DFT results

Calculations on YMg2GeN [#123] with r²SCAN yield a N 2p PDOS per atom integrated over occupied states of 4.7 and a DOS-weighted average of E − EF over occupied N 2p states of -4.25 eV.

With r²SCAN, we obtain for PdInSn3 [#12] a Sn 5s PDOS per atom integrated over occupied states of 1.6, a DOS-weighted average of E − EF over occupied Sn 5s states of -6.90 eV, a Sn 5p PDOS per atom integrated over occupied states of 2.4 and a DOS-weighted average of E − EF over occupied Sn 5p states of -3.29 eV.

Calculations on Li3La3InSi2 [P-62m] with r²SCAN yield a La 5d PDOS per atom integrated over occupied states of 2.1, a DOS-weighted average of E − EF over occupied La 5d states of -1.48 eV, a La 4f PDOS per atom integrated over occupied states of 0.1, a DOS-weighted average of E − EF over occupied La 4f states of -0.86 eV, an In 5s PDOS per atom integrated over occupied states of 1.3 and a DOS-weighted average of E − EF over occupied In 5s states of -5.05 eV.

With r2SCAN+rVV10, we obtain for C2H6Br2S [#14] a C 2p PDOS per atom integrated over occupied states of 3.4, a H 1s PDOS per atom integrated over occupied states of 0.6, a band center ε_1s − E_VBM of occupied H states of -5.16 eV, a S 3p PDOS per atom integrated over occupied states of 3.7, a Br 4p PDOS per atom integrated over occupied states of 5.3 and a band center ε_4p − E_VBM of occupied Br states of -1.29 eV.

Calculations on Er5Mg24 [I-43m] with r²SCAN yield an Er 5d PDOS per atom integrated over occupied states of 2.7 and a DOS-weighted average of E − EF over occupied Er 5d states of -1.28 eV.

Calculations on Ce8CN3Cl4 [R-3m] with r²SCAN yield a Ce 5d PDOS per atom integrated over occupied states of 1.9, a DOS-weighted average of E − EF over occupied Ce 5d states of -2.58 eV, a Ce 4f PDOS per atom integrated over occupied states of 1.2, a DOS-weighted average of E − EF over occupied Ce 4f states of -0.53 eV, a C 2p PDOS per atom integrated over occupied states of 3.0 and a DOS-weighted average of E − EF over occupied C 2p states of -2.19 eV.

Calculations on Ba2Cu2AlF12 [#2] with r²SCAN yield a Ba 5p PDOS per atom integrated over occupied states of 6.0, a band center ε_5p − E_VBM of occupied Ba states of -10.33 eV, a Cu 3d PDOS per atom integrated over occupied states of 8.9, a band center ε_3d − E_VBM of occupied Cu states of -3.38 eV, an Al 3p PDOS per atom integrated over occupied states of 0.5 and a band center ε_3p − E_VBM of occupied Al states of -5.14 eV.

Calculations on Sr3Pd3Ga8 [#12] with r²SCAN yield a Pd 4d PDOS per atom integrated over occupied states of 9.3, a DOS-weighted average of E − EF over occupied Pd 4d states of -3.39 eV, a Ga 4s PDOS per atom integrated over occupied states of 1.2, a DOS-weighted average of E − EF over occupied Ga 4s states of -6.26 eV, a Ga 4p PDOS per atom integrated over occupied states of 2.2 and a DOS-weighted average of E − EF over occupied Ga 4p states of -2.89 eV.

With r²SCAN, we obtain for KAuC2 [#123] a K 3p PDOS per atom integrated over occupied states of 6.0, a band center ε_3p − E_VBM of occupied K states of -12.71 eV, an Au 5d PDOS per atom integrated over occupied states of 9.5, a band center ε_5d − E_VBM of occupied Au states of -2.81 eV, a C 2p PDOS per atom integrated over occupied states of 3.3 and a band center ε_2p − E_VBM of occupied C states of -2.97 eV.

Calculations on Ni3Pd2Ga8 [Cmmm] with r²SCAN yield a Ni 3d PDOS per atom integrated over occupied states of 8.9, a DOS-weighted average of E − EF over occupied Ni 3d states of -2.34 eV, a Pd 4d PDOS per atom integrated over occupied states of 9.2, a DOS-weighted average of E − EF over occupied Pd 4d states of -4.06 eV, a Ga 4s PDOS per atom integrated over occupied states of 1.1 and a DOS-weighted average of E − EF over occupied Ga 4s states of -7.11 eV.

With r2SCAN+U, we obtain for HfMoO4 [I41/amd] a Hf 5d PDOS per atom integrated over occupied states of 1.6, a band center ε_5d − E_VBM of occupied Hf states of -4.44 eV, a Mo 4d PDOS per atom integrated over occupied states of 3.7, a band center ε_4d − E_VBM of occupied Mo states of -3.25 eV, an O 2p PDOS per atom integrated over occupied states of 4.9 and a band center ε_2p − E_VBM of occupied O states of -3.42 eV.

Calculations on C18H4Cl4N4S4 [P-1] with r2SCAN+rVV10 yield a S 3p PDOS per atom integrated over occupied states of 3.7, a band center ε_3p − E_VBM of occupied S states of -4.69 eV, a Cl 3p PDOS per atom integrated over occupied states of 5.0 and a band center ε_3p − E_VBM of occupied Cl states of -4.41 eV.

Calculations on Y2NiN2 [#139] with r²SCAN yield an Y 4d PDOS per atom integrated over occupied states of 1.6, a DOS-weighted average of E − EF over occupied Y 4d states of -2.94 eV, a Ni 3d PDOS per atom integrated over occupied states of 8.7, a DOS-weighted average of E − EF over occupied Ni 3d states of -1.58 eV, a N 2p PDOS per atom integrated over occupied states of 4.2 and a DOS-weighted average of E − EF over occupied N 2p states of -3.41 eV.

With r²SCAN, we obtain for Ag12Zn3Al [P4/mmm] an Ag 4d PDOS per atom integrated over occupied states of 9.9, a DOS-weighted average of E − EF over occupied Ag 4d states of -5.14 eV, a Zn 3d PDOS per atom integrated over occupied states of 10, a DOS-weighted average of E − EF over occupied Zn 3d states of -7.73 eV, an Al 3p PDOS per atom integrated over occupied states of 2.7 and a DOS-weighted average of E − EF over occupied Al 3p states of -3.51 eV.

Calculations on Hf5FeSb2 [#140] with r²SCAN yield a Hf 5d PDOS per atom integrated over occupied states of 3.2, a DOS-weighted average of E − EF over occupied Hf 5d states of -1.95 eV, a Fe 3d PDOS per atom integrated over occupied states of 6.6, a DOS-weighted average of E − EF over occupied Fe 3d states of -2.62 eV, a Sb 5s PDOS per atom integrated over occupied states of 1.4 and a DOS-weighted average of E − EF over occupied Sb 5s states of -10.57 eV.

With r²SCAN, we obtain for Sc2AgGa9 [#123] a Ga 4p PDOS per atom integrated over occupied states of 2.0 and a DOS-weighted average of E − EF over occupied Ga 4p states of -4.14 eV.

Calculations on K2NHS2O7 [#14] with r²SCAN yield a K 3p PDOS per atom integrated over occupied states of 6.0, a band center ε_3p − E_VBM of occupied K states of -10.78 eV, a N 2p PDOS per atom integrated over occupied states of 3.6, a band center ε_2p − E_VBM of occupied N states of -4.10 eV, a H 1s PDOS per atom integrated over occupied states of 0.4 and a band center ε_1s − E_VBM of occupied H states of -6.82 eV.

Calculations on W2RhIr5 [#38] with r²SCAN yield a W 5d PDOS per atom integrated over occupied states of 4.8, a DOS-weighted average of E − EF over occupied W 5d states of -4.01 eV, a Rh 4d PDOS per atom integrated over occupied states of 8.2, a DOS-weighted average of E − EF over occupied Rh 4d states of -3.73 eV, an Ir 5d PDOS per atom integrated over occupied states of 7.8 and a DOS-weighted average of E − EF over occupied Ir 5d states of -4.17 eV.

With r2SCAN+rVV10, we obtain for NaBaTaS4 [P21/c] a Ba 5p PDOS per atom integrated over occupied states of 6.0, a band center ε_5p − E_VBM of occupied Ba states of -11.63 eV, a Ta 5d PDOS per atom integrated over occupied states of 3.7, a S 3p PDOS per atom integrated over occupied states of 4.8 and a band center ε_3p − E_VBM of occupied S states of -1.60 eV.

With r²SCAN, we obtain for Mg2MoPt9 [#123] a Mo 4d PDOS per atom integrated over occupied states of 5.1, a DOS-weighted average of E − EF over occupied Mo 4d states of -3.57 eV, a Pt 5d PDOS per atom integrated over occupied states of 9.0 and a DOS-weighted average of E − EF over occupied Pt 5d states of -3.56 eV.

Calculations on Tl2NiPtO6 [#12] with r2SCAN+U yield a Tl 6s PDOS per atom integrated over occupied states of 0.9, a DOS-weighted average of E − EF over occupied Tl 6s states of -5.77 eV, a Tl 6p PDOS per atom integrated over occupied states of 0.7, a DOS-weighted average of E − EF over occupied Tl 6p states of -4.04 eV, a Ni 3d PDOS per atom integrated over occupied states of 8.2 and a DOS-weighted average of E − EF over occupied Ni 3d states of -3.45 eV.

Calculations on Ti5TaSn2 [I4/mmm] with r²SCAN yield a Ti 3d PDOS per atom integrated over occupied states of 2.9, a DOS-weighted average of E − EF over occupied Ti 3d states of -1.26 eV, a Ta 5d PDOS per atom integrated over occupied states of 4.2, a DOS-weighted average of E − EF over occupied Ta 5d states of -1.36 eV, a Sn 5s PDOS per atom integrated over occupied states of 1.4 and a DOS-weighted average of E − EF over occupied Sn 5s states of -8.08 eV.

Calculations on ZnCoF5 [#15] with r2SCAN+U yield a Zn 3d PDOS per atom integrated over occupied states of 9.9, a band center ε_3d − E_VBM of occupied Zn states of -2.97 eV, a Co 3d PDOS per atom integrated over occupied states of 6.6, a band center ε_3d − E_VBM of occupied Co states of -4.62 eV, a F 2p PDOS per atom integrated over occupied states of 5.7 and a band center ε_2p − E_VBM of occupied F states of -2.61 eV.

With r²SCAN, we obtain for Sc2Ta [C2/m] a Sc 3d PDOS per atom integrated over occupied states of 1.8, a DOS-weighted average of E − EF over occupied Sc 3d states of -1.16 eV, a Ta 5d PDOS per atom integrated over occupied states of 4.2 and a DOS-weighted average of E − EF over occupied Ta 5d states of -1.47 eV.

Calculations on Ba3GaPu2O9 [P3] with r2SCAN+U yield a Pu 6d PDOS per atom integrated over occupied states of 1.6, a band center ε_6d − E_VBM of occupied Pu states of -3.56 eV, a Pu 5f PDOS per atom integrated over occupied states of 4.8, a band center ε_5f − E_VBM of occupied Pu states of -1.70 eV, an O 2p PDOS per atom integrated over occupied states of 4.9 and a band center ε_2p − E_VBM of occupied O states of -2.61 eV.

With r2SCAN+U, we obtain for MnTeO4 [#14] an O 2p PDOS per atom integrated over occupied states of 5.0 and a band center ε_2p − E_VBM of occupied O states of -4.03 eV.

Calculations on RuPd [#129] with r²SCAN yield a Ru 4d PDOS per atom integrated over occupied states of 7.1, a DOS-weighted average of E − EF over occupied Ru 4d states of -3.15 eV, a Pd 4d PDOS per atom integrated over occupied states of 9.2 and a DOS-weighted average of E − EF over occupied Pd 4d states of -3.00 eV.

Calculations on PaUSbN2 [#107] with r²SCAN yield a U 5f PDOS per atom integrated over occupied states of 2.8, a DOS-weighted average of E − EF over occupied U 5f states of -1.17 eV, a Sb 5s PDOS per atom integrated over occupied states of 1.5, a DOS-weighted average of E − EF over occupied Sb 5s states of -9.11 eV, a Sb 5p PDOS per atom integrated over occupied states of 3.5 and a DOS-weighted average of E − EF over occupied Sb 5p states of -2.10 eV.

With r²SCAN, we obtain for LaCeMg2Hg4 [#166] a La 5d PDOS per atom integrated over occupied states of 3.1, a DOS-weighted average of E − EF over occupied La 5d states of -2.20 eV, a La 4f PDOS per atom integrated over occupied states of 0.2, a DOS-weighted average of E − EF over occupied La 4f states of -1.69 eV, a Ce 5d PDOS per atom integrated over occupied states of 3.1 and a DOS-weighted average of E − EF over occupied Ce 5d states of -2.24 eV.

Calculations on Mg3IrIn [#11] with r²SCAN yield an Ir 5d PDOS per atom integrated over occupied states of 8.6, a DOS-weighted average of E − EF over occupied Ir 5d states of -2.27 eV, an In 5s PDOS per atom integrated over occupied states of 1.4, a DOS-weighted average of E − EF over occupied In 5s states of -5.97 eV, an In 5p PDOS per atom integrated over occupied states of 3.0 and a DOS-weighted average of E − EF over occupied In 5p states of -3.05 eV.

With r²SCAN, we obtain for Ca2Ni3IrGe4 [#115] a Ge 4p PDOS per atom integrated over occupied states of 3.2 and a DOS-weighted average of E − EF over occupied Ge 4p states of -3.59 eV.

Calculations on CeYZn2As2O2 [#99] with r²SCAN yield a Zn 3d PDOS per atom integrated over occupied states of 10, an As 4s PDOS per atom integrated over occupied states of 1.7 and an As 4p PDOS per atom integrated over occupied states of 4.4.